Simulation summary

- Cmce Ga(100) on P-31c Ti6O(0001): r²SCAN+rVV10 work of separation 3.37 J/m², shortest distance across 2.61 Å, contact potential -0.19 eV
- F-43m ZrCoBi(110) on Pm-3m Sr3BiN(110): r²SCAN+rVV10 work of separation 1.17 J/m², shortest distance across 1.95 Å, interface dipole 2.14 eV
- Pb(001)/HfN(001): r²SCAN+rVV10 work of separation 1.42 J/m², work of adhesion (at most twice the metal's surface energy) 0.933 J/m², contact angle 0 degrees, spacing 2.89 Å
- MgBr2(0001) grown on InPO4(010): r²SCAN+rVV10 work of separation 0.17 J/m², shortest distance across 3.06 Å, interface dipole -0.16 eV
- Fm-3m Al(100) on P42/mnm CoGa3(001), fit 3: r²SCAN+rVV10 work of separation 2.75 J/m², shortest distance across 2.35 Å, contact potential -0.184 eV
- MgF2(100) grown on AlF3(01-12): r²SCAN+rVV10 work of separation 1.26 J/m², shortest distance across 1.85 Å, interface dipole -2.00 eV
- I4/mcm Hf2Ge(101) on Fm-3m ThP(100): r²SCAN+rVV10 work of separation 2.30 J/m², shortest distance across 2.55 Å, contact potential 0.696 eV
- Au(111) grown on Ba4Sb2O(001): r²SCAN+rVV10 (remark: this method failed a lab check: work of separation) work of separation 1.16 J/m²
- RbYS2(10-14) grown on rhombohedral BaTiO3(11-20): r²SCAN+rVV10 work of separation 0.95 J/m², shortest distance across 2.20 Å, interface dipole 0.10 eV
- P31c Si3N4(10-10) on F-43m ScAuSn(110): r²SCAN+rVV10 work of separation 1.96 J/m², shortest distance across 2.00 Å, interface dipole -0.03 eV
- Pnma CoB(001) on Imma Zn2SnO4(101) [spinel (111)]: r²SCAN+rVV10 (remark: this method failed a lab check: work of separation) work of separation 2.34 J/m²
- Mn2Au(001) grown on NaScO2(10-14): r²SCAN+rVV10 (remark: this method failed a lab check: work of separation) work of separation 1.61 J/m²
- Cr(100) grown on MoN(10-10): r²SCAN+rVV10 work of separation 4.20 J/m², shortest distance across 1.84 Å
- Ba3V2O8(0001) grown on MgAl2O4(111): r²SCAN+rVV10 work of separation 2.34 J/m², shortest distance across 1.94 Å, interface dipole -1.05 eV
- Pm-3n Nb3Ge(100) on P6/mmm NdGa2(0001), fit 2: r²SCAN+rVV10 work of separation 3.19 J/m², shortest distance across 2.61 Å, contact potential -0.710 eV
- Cu(111)/polar orthorhombic hafnia-type ZrO2(100): r²SCAN+rVV10 (remark: this method failed a lab check: a work of adhesion's change between two substrates) work of separation 0.980 J/m², work of adhesion (at most twice the metal's surface energy) 0.977 J/m², contact angle 118 degrees [observed: Cu on ZrO2: work of adhesion 0.65 J/m² (liquid metal)]
- Ni(001)/YSi(111): r²SCAN+rVV10 (remark: this method failed its lab check) work of separation 3.52 J/m², work of adhesion (at most twice the metal's surface energy) 3.52 J/m², contact angle 78 degrees
- LiH(100) grown on WSe2(0001): r²SCAN+rVV10 work of separation 0.316 J/m², shortest distance across 2.94 Å, interface dipole -0.156 eV
- FeCo(110) grown on Ta4AlC3(0001): r²SCAN+rVV10 work of separation 5.04 J/m², shortest distance across 2.50 Å, contact potential 0.29 eV
- Os(0001)/Mo-terminated MoC(0001): r²SCAN+rVV10 work of separation 5.83 J/m², work of adhesion (at most twice the metal's surface energy) 5.83 J/m², contact angle 53 degrees, spacing 2.27 Å
- CaMg2N2(0001) grown on Nb2O5(001): r²SCAN+rVV10 work of separation 1.38 J/m², shortest distance across 1.85 Å, interface dipole -2.01 eV
- Cd(0001) on ZrN(110) (rock salt structure): r²SCAN+rVV10 work of separation 1.98 J/m², work of adhesion (at most twice the metal's surface energy) 0.92 J/m², contact angle 0 degrees, spacing 2.49 Å
- Cr(110)/CaWO4(112): r²SCAN+rVV10 (remark: this method failed a lab check: a work of adhesion's change between two substrates) work of separation 1.26 J/m², work of adhesion (at most twice the metal's surface energy) 1.26 J/m², contact angle 127 degrees
- Pm-3m TbMg(100) on Pnma GeSe(100), fit 3: r²SCAN+rVV10 (remark: this method failed a lab check: work of separation) work of separation 2.37 J/m²
- P63mc GaN(11-20) on Fm-3m Mg2Si(111): r²SCAN+rVV10 work of separation 1.58 J/m², shortest distance across 2.01 Å, interface dipole 1.32 eV
- CaAg(001) grown on RuSi(110): r²SCAN+rVV10 (remark: this method failed a lab check: work of separation) work of separation 2.41 J/m²
- ZrN(100) grown on PtSe2(0001): r²SCAN+rVV10 work of separation 1.39 J/m², shortest distance across 2.77 Å, contact potential -2.75 eV
- PdCoO2(01-12) grown on Ni3P(110): r²SCAN+rVV10 work of separation 1.93 J/m², shortest distance across 1.85 Å, contact potential 0.12 eV
- Fm-3m DyH2(111) on Pm-3m NbIr3(111): r²SCAN+rVV10 work of separation 3.01 J/m², shortest distance across 1.71 Å, contact potential -2.31 eV
- CuAl2(110) grown on cubic HfO2(111): r²SCAN+rVV10 (remark: this method failed a lab check: work of separation) work of separation 0.88 J/m²
- TmOI(001) grown on SnO2(100): r²SCAN+rVV10 work of separation 0.215 J/m², shortest distance across 3.26 Å, interface dipole -0.247 eV
- P-3m1 Mg3Nb6O11(11-20) on F-43m ZnTe(110): r²SCAN+rVV10 work of separation 1.20 J/m², shortest distance across 1.96 Å, interface dipole -0.59 eV